Crystal, Symmetry, Method, Result
Al2As4Eu3, C2/c, r2SCAN+rVV10, volume of the conventional unit cell 909.7 Å³; number of formula units Z 4
Ba2ZnWO6, Fm-3m, PBE0, conventional cell volume 535.6 Å³; number of formula units Z 4; volume per atom 13.39 Å³
VNbCB, R3m, PET-OMAD-S (machine-learned potential), "cell volume (hexagonal axes, Z = 3) 124.1 Å³"
Br2Pt3Se2, Immm, r2SCAN+rVV10, unit cell volume (Z = 2) 329.4 Å³
MnV4W, I-4m2, PBEsol, conventional cell volume (12 atoms) 160.2 Å³
Al9Co3La2, Cmcm, r2SCAN, volume of the unit cell (56 atoms) 927.9 Å³; volume per atom 16.57 Å³
C2ScTa, P63/mmc, PET-MAD-S 1.6 (machine-learned potential), volume of the conventional unit cell (8 atoms) 94.01 Å³; volume per atom 11.75 Å³
Sn3Ge5, Pm, MACE-MPA-0+D3(BJ) (machine-learned potential), volume of the unit cell 427.6 Å³; number of formula units Z 2
AgAlGeO4, C2, HSE06, unit cell volume (Z = 6) 609.3 Å³
strontium dioxide (SrO2), I4/mmm, r2SCAN, unit cell volume 83.52 Å³; number of atoms in the cell 6
InPS2Si, P21/m, r2SCAN+rVV10, cell volume (Z = 2) 232.7 Å³; volume per atom 23.27 Å³
Ge3N8Si3, P-6, PET-OMat-S (machine-learned potential), unit cell volume 162.5 Å³; number of formula units Z 1; volume per atom 11.61 Å³